Simulation summary

formula	functional	result
cubic Co₂MnGe(100)/cubic MgO(100) interface	r2SCAN+rVV10	shortest film–substrate distance 2.01 angstrom; dipole-induced potential shift at the interface 1.76 eV
orthorhombic Y₃Ge₅(001)/cubic BAs(110) interface	r2SCAN+rVV10	shortest film–substrate distance 2.02 angstrom; dipole-induced potential shift at the interface -0.73 eV
Pnma PtSi(011) on I-42d AgAlTe2(110)	r2SCAN+rVV10	shortest film–substrate distance 2.45 angstrom; dipole-induced potential shift at the interface 0.39 eV
P4/mmm TiAl(001) on P4/nmm CaHBr(001)	r2SCAN+rVV10	shortest film–substrate distance 2.77 angstrom; dipole-induced potential shift at the interface 1.79 eV
P4/mmm FePd(001) on Fm-3m SnF3(100)	r2SCAN+rVV10	shortest film–substrate distance 2.01 angstrom; dipole-induced potential shift at the interface -0.89 eV
P6/mmm TaB2(10-12) on Fm-3m CaO(100)	r2SCAN+rVV10	shortest film–substrate distance 2.11 angstrom; dipole-induced potential shift at the interface 3.11 eV
P63/mmc Ru(10-11) on P21 AsS2(100)	r2SCAN+rVV10	shortest film–substrate distance 2.26 angstrom; dipole-induced potential shift at the interface 0.34 eV
cubic ThTe(100)/hexagonal MoSe₂(0001) interface	r2SCAN+rVV10	shortest film–substrate distance 2.84 angstrom; dipole-induced potential shift at the interface -0.727 eV
cubic Pd(111)/rhombohedral Ga₂O₃(0001) interface	r2SCAN+rVV10	shortest film–substrate distance 2.38 angstrom; dipole-induced potential shift at the interface 0.0501 eV
trigonal SiTe₂(0001)/cubic AlAs(110) interface	r2SCAN+rVV10	shortest film–substrate distance 2.61 angstrom; dipole-induced potential shift at the interface 0.186 eV
I41md NbP(103) on C2/c MgGeO3(110)	r2SCAN+rVV10	shortest film–substrate distance 2.10 angstrom; dipole-induced potential shift at the interface 0.72 eV
Im-3m Nb(111) on P-3m1 MgO2H2(0001)	r2SCAN+rVV10	shortest film–substrate distance 2.16 angstrom; dipole-induced potential shift at the interface 3.23 eV
cubic Nb₃Pt(100)/cubic CaO(100) interface	r2SCAN+rVV10	shortest film–substrate distance 2.08 angstrom; dipole-induced potential shift at the interface 2.99 eV
hexagonal MnBi(101̄0)/orthorhombic Sc₂Te₃(001) interface	r2SCAN+rVV10	shortest film–substrate distance 2.93 angstrom; dipole-induced potential shift at the interface -0.15 eV
orthorhombic FeB(110)/cubic MnO(100) interface	r2SCAN+rVV10	shortest film–substrate distance 1.97 angstrom; dipole-induced potential shift at the interface 1.55 eV
tetragonal NbPd₃(112)/orthorhombic Gd₃GaO₆(110) interface	r2SCAN+rVV10	shortest film–substrate distance 1.85 angstrom; dipole-induced potential shift at the interface 2.12 eV
P63/mmc Mo2GaC(10-10) on Fm-3m BaS(100)	r2SCAN+rVV10	shortest film–substrate distance 2.61 angstrom; dipole-induced potential shift at the interface 1.57 eV
trigonal Sb₂Te(0001)/cubic Cs₂PbCl₆(111) interface	r2SCAN+rVV10	shortest film–substrate distance 3.36 angstrom; dipole-induced potential shift at the interface -1.61 eV
P63/mmc Ti(0001) on P63mc CdSe(0001)A	r2SCAN+rVV10	shortest film–substrate distance 2.40 angstrom; dipole-induced potential shift at the interface 0.41 eV
trigonal SiO₂(101̄0)/hexagonal LiO(0001) interface	r2SCAN+rVV10	shortest film–substrate distance 1.60 angstrom
cubic GaAs(100)/cubic GaP(100) interface, lattice match 2	r2SCAN+rVV10	shortest cross-interface distance d_min 2.35 angstrom
hexagonal VB₂(101̄2)/cubic PbSe(100) interface	r2SCAN+rVV10	shortest film–substrate distance 2.54 angstrom
cubic Pd(110)/cubic Rb₃AuO(110) interface	r2SCAN+rVV10	shortest film–substrate distance 1.94 angstrom; dipole-induced potential shift at the interface 3.61 eV
orthorhombic Ag₃Sn(001)/tetragonal ZrSiO₄(110) interface	r2SCAN+rVV10	shortest film–substrate distance 2.29 angstrom; dipole-induced potential shift at the interface -0.178 eV
cubic Fe(110)/rhombohedral Al₂O₃(0001) interface, lattice match 2	r2SCAN+rVV10	shortest film–substrate distance 2.23 angstrom; dipole-induced potential shift at the interface 1.14 eV
orthorhombic NiGe(011)/rhombohedral MgPSe₃(0001) interface	r2SCAN+rVV10	shortest film–substrate distance 2.91 angstrom; dipole-induced potential shift at the interface 0.43 eV
tetragonal MoB(001)/tetragonal InGaP₂(112) [zincblende (110)] interface	r2SCAN+rVV10	shortest film–substrate distance 1.94 angstrom; dipole-induced potential shift at the interface 0.16 eV
Fm-3m Ag(111) on Fm-3m YN(100)	r2SCAN+rVV10	shortest film–substrate distance 2.47 angstrom; dipole-induced potential shift at the interface 1.68 eV
cubic TiN(100)/rhombohedral CaSnF₆(011̄2) interface	r2SCAN+rVV10	shortest film–substrate distance 1.95 angstrom; dipole-induced potential shift at the interface -0.702 eV
hexagonal Sr(101̄0)/cubic InP(111)B interface	r2SCAN+rVV10	shortest film–substrate distance 2.96 angstrom
tetragonal In(110)/hexagonal CdS(112̄0) interface	r2SCAN+rVV10	shortest film–substrate distance 2.59 angstrom; dipole-induced potential shift at the interface -0.85 eV
cubic Ta(100)/orthorhombic Cu₃PSe₄(110) interface	r2SCAN+rVV10	shortest film–substrate distance 2.54 angstrom; dipole-induced potential shift at the interface -0.67 eV